We ran PET-OMat-S (machine-learned potential) on trigonal Ga2BP3 in P3m1 (-2.25% biaxial strain in the (0001) plane) and found that its strain energy E_s is 11.41 meV atom⁻¹ and its ⟨σ_∥⟩ (tension positive) is -4.769 GPa.